With r²SCAN, we obtain for TiPd4Pt in C2/m an energy above hull of 66 meV/atom, a cohesive energy of 4.94 eV/atom, a states at Fermi level of 0.61 per eV per atom, an unenhanced Sommerfeld coefficient of 8.64 mJ/(mol K²), a density of 12.42 g/cm³ and a formation energy with spin-orbit coupling of -0.478 eV/atom.
Calculations on Ba5Ag4In in P4/mmm with r²SCAN yield an energy above hull of 42 meV/atom, a cohesive energy of 2.69 eV/atom, a states at Fermi level of 0.86 per eV per atom, an unenhanced Sommerfeld coefficient of 20.3 mJ/(mol K²) and a density of 5.87 g/cm³.
Calculations on InAg2Ca3 in P4/mmm with r²SCAN yield an energy above hull of 22 meV/atom, a cohesive energy of 2.78 eV/atom, a states at Fermi level of 0.58 per eV per atom, an unenhanced Sommerfeld coefficient of 8.16 mJ/(mol K²) and a density of 4.78 g/cm³.
Calculations on ScY4Sb5 in I4/m with r²SCAN+rVV10 yield an energy above hull of 15 meV/atom, a cohesive energy of 4.89 eV/atom, a states at Fermi level of 0.12 per eV per atom, an unenhanced Sommerfeld coefficient of 2.9 mJ/(mol K²), a density of 5.84 g/cm³ and a formation energy with spin-orbit coupling of -1.337 eV/atom.
With r²SCAN, we obtain for Al2Ga4Zn5 in C2/m an energy above hull of 57 meV/atom, a cohesive energy of 2.30 eV/atom, a states at Fermi level of 0.29 per eV per atom, an unenhanced Sommerfeld coefficient of 7.6 mJ/(mol K²) and a density of 6.08 g/cm³.
Calculations on V2MnB2 in P4/mbm with r²SCAN yield an energy above hull of 47 meV/atom, a cohesive energy of 5.68 eV/atom, a states at Fermi level of 0.57 per eV per atom, an unenhanced Sommerfeld coefficient of 6.70 mJ/(mol K²) and a density of 6.43 g/cm³.
With r²SCAN, we obtain for InPt2U2 in P4/mbm an energy above hull of 0.0 meV/atom, a cohesive energy of 5.74 eV/atom, a states at Fermi level of 1.02 per eV per atom, an unenhanced Sommerfeld coefficient of 12.00 mJ/(mol K²), a density of 14.41 g/cm³ and a formation energy with spin-orbit coupling of -0.803 eV/atom. Experiment gives it a Sommerfeld coefficient of 850 mJ/(mol K²) (U3Si2 type).
Calculations on PdAsS in P213 with r²SCAN yield an energy above hull of 0.0 meV/atom, a cohesive energy of 3.72 eV/atom, a states at Fermi level of 0.48 per eV per atom, an unenhanced Sommerfeld coefficient of 3.39 mJ/(mol K²) and a density of 6.59 g/cm³.
With r²SCAN, we obtain for Sn2AuPtLa in P4/nmm an energy above hull of 0.0 meV/atom, a cohesive energy of 4.78 eV/atom, a states at Fermi level of 0.35 per eV per atom, an unenhanced Sommerfeld coefficient of 4.05 mJ/(mol K²), a density of 10.9 g/cm³ and a formation energy with spin-orbit coupling of -0.867 eV/atom.
With r²SCAN, we obtain for AlCrIr2 in P4/mmm an energy above hull of 18 meV/atom, a cohesive energy of 5.96 eV/atom, a states at Fermi level of 0.32 per eV per atom, an unenhanced Sommerfeld coefficient of 2.96 mJ/(mol K²), a density of 14.19 g/cm³ and a formation energy with spin-orbit coupling of -0.608 eV/atom.
With r²SCAN, we obtain for Pd2NiSb4 in C2/m an energy above hull of 35 meV/atom, a cohesive energy of 3.60 eV/atom, a states at Fermi level of 0.41 per eV per atom, an unenhanced Sommerfeld coefficient of 6.72 mJ/(mol K²), a density of 8.61 g/cm³ and a formation energy with spin-orbit coupling of -0.303 eV/atom.
With r²SCAN+rVV10, we obtain for NpTl2RbCl8 in P2/m an energy above hull of 110 meV/atom, a cohesive energy of 3.46 eV/atom, a states at Fermi level of 0.16 per eV per atom, an unenhanced Sommerfeld coefficient of 4.7 mJ/(mol K²), a density of 4.54 g/cm³ and a formation energy with spin-orbit coupling of -1.682 eV/atom.
With r²SCAN+rVV10, we obtain for RbAg4Cl7 in Immm an energy above hull of 19 meV/atom, a cohesive energy of 2.83 eV/atom, a states at Fermi level of 0.38 per eV per atom, an unenhanced Sommerfeld coefficient of 10.7 mJ/(mol K²) and a density of 4.46 g/cm³.
Calculations on NdNiO2 in P4/mmm with r²SCAN+U yield an energy above hull of 254 meV/atom, a states at Fermi level of 0.13 per eV per atom, an unenhanced Sommerfeld coefficient of 1.24 mJ/(mol K²), a density of 7.70 g/cm³ and a net moment without 4f moments of 0.00 μB per formula unit.
With r²SCAN, we obtain for RhMg2Si3 in P63/mmc an energy above hull of 124 meV/atom, a cohesive energy of 4.11 eV/atom, a states at Fermi level of 0.22 per eV per atom, an unenhanced Sommerfeld coefficient of 3.06 mJ/(mol K²) and a density of 4.07 g/cm³.
Calculations on GaCu2SrF8 in P-1 with r²SCAN+U yield an energy above hull of 111 meV/atom, a states at Fermi level of 0.47 per eV per atom, an unenhanced Sommerfeld coefficient of 13.3 mJ/(mol K²) and a density of 4.53 g/cm³.
With r²SCAN, we obtain for CoPt6Zn in P4/mmm an energy above hull of 0.0 meV/atom, a cohesive energy of 5.29 eV/atom, a states at Fermi level of 0.76 per eV per atom, an unenhanced Sommerfeld coefficient of 14.32 mJ/(mol K²), a density of 18.39 g/cm³ and a formation energy with spin-orbit coupling of -0.236 eV/atom.
With r²SCAN, we obtain for Sr2Au15In2 in R-3m an energy above hull of 31 meV/atom, a cohesive energy of 3.48 eV/atom, a states at Fermi level of 0.38 per eV per atom, an unenhanced Sommerfeld coefficient of 16.9 mJ/(mol K²), a density of 14.38 g/cm³ and a formation energy with spin-orbit coupling of -0.334 eV/atom.
Calculations on CuMgCa5 in P4/mmm with r²SCAN yield an energy above hull of 91 meV/atom, a cohesive energy of 2.26 eV/atom, a states at Fermi level of 0.96 per eV per atom, an unenhanced Sommerfeld coefficient of 15.89 mJ/(mol K²) and a density of 2.04 g/cm³.
With r²SCAN, we obtain for ScGe in Cmcm an energy above hull of 0.0 meV/atom, a cohesive energy of 4.85 eV/atom, a states at Fermi level of 0.47 per eV per atom, an unenhanced Sommerfeld coefficient of 2.22 mJ/(mol K²) and a density of 5.12 g/cm³.
Calculations on Ga3PdBa3 in Cmcm with r²SCAN yield an energy above hull of 92 meV/atom, a cohesive energy of 3.16 eV/atom, a states at Fermi level of 0.65 per eV per atom, an unenhanced Sommerfeld coefficient of 10.78 mJ/(mol K²) and a density of 5.80 g/cm³.
With r²SCAN+U, we obtain for MnRhO4 in Cmmm an energy above hull of 35 meV/atom, a states at Fermi level of 0.30 per eV per atom, an unenhanced Sommerfeld coefficient of 4.20 mJ/(mol K²) and a density of 6.21 g/cm³.
With r²SCAN, we obtain for InSc3S in Pm-3m an energy above hull of 112 meV/atom, a cohesive energy of 4.51 eV/atom, a states at Fermi level of 0.49 per eV per atom, an unenhanced Sommerfeld coefficient of 5.75 mJ/(mol K²) and a density of 4.22 g/cm³.
Calculations on MnHf6As2 in P-62m with r²SCAN yield an energy above hull of 43 meV/atom, a cohesive energy of 5.86 eV/atom, a states at Fermi level of 0.46 per eV per atom, an unenhanced Sommerfeld coefficient of 9.81 mJ/(mol K²), a density of 12.39 g/cm³ and a formation energy with spin-orbit coupling of -0.623 eV/atom.
Calculations on Au3Mg4Ge in P4/mmm with r²SCAN yield an energy above hull of 58 meV/atom, a cohesive energy of 3.09 eV/atom, a states at Fermi level of 0.28 per eV per atom, an unenhanced Sommerfeld coefficient of 5.28 mJ/(mol K²), a density of 8.83 g/cm³ and a formation energy with spin-orbit coupling of -0.472 eV/atom.
Calculations on Ru3ScC in Pm-3m with r²SCAN yield an energy above hull of 0.0 meV/atom, a cohesive energy of 6.41 eV/atom, a states at Fermi level of 0.46 per eV per atom, an unenhanced Sommerfeld coefficient of 5.45 mJ/(mol K²) and a density of 8.96 g/cm³.
With r²SCAN, we obtain for CoNiCuGe in F-43m an energy above hull of 50 meV/atom, a cohesive energy of 4.37 eV/atom, a states at Fermi level of 0.32 per eV per atom, an unenhanced Sommerfeld coefficient of 2.96 mJ/(mol K²) and a density of 9.20 g/cm³.
With r²SCAN, we obtain for InCo2MnN in P4/mmm an energy above hull of 140 meV/atom, a cohesive energy of 4.07 eV/atom, a states at Fermi level of 0.44 per eV per atom, an unenhanced Sommerfeld coefficient of 5.25 mJ/(mol K²) and a density of 8.49 g/cm³.
With r²SCAN+rVV10, we obtain for BiInPd in Cmcm an energy above hull of 67 meV/atom, a cohesive energy of 3.54 eV/atom, a states at Fermi level of 0.38 per eV per atom, an unenhanced Sommerfeld coefficient of 2.70 mJ/(mol K²), a density of 10.26 g/cm³ and a formation energy with spin-orbit coupling of -0.313 eV/atom.
Calculations on Al2YLa in Fm-3m with r²SCAN yield an energy above hull of 68 meV/atom, a cohesive energy of 4.21 eV/atom, a states at Fermi level of 0.35 per eV per atom, an unenhanced Sommerfeld coefficient of 3.24 mJ/(mol K²) and a density of 4.59 g/cm³.
With r²SCAN+U, we obtain for NpPtNi2O8 in Cmmm an energy above hull of 37 meV/atom, a states at Fermi level of 0.23 per eV per atom, an unenhanced Sommerfeld coefficient of 6.6 mJ/(mol K²), a density of 8.39 g/cm³ and a formation energy with spin-orbit coupling of -1.629 eV/atom.
With r²SCAN, we obtain for Rh4Zn3Ge in I4/mmm an energy above hull of 8 meV/atom, a cohesive energy of 4.31 eV/atom, a states at Fermi level of 0.28 per eV per atom, an unenhanced Sommerfeld coefficient of 5.28 mJ/(mol K²) and a density of 10.6 g/cm³.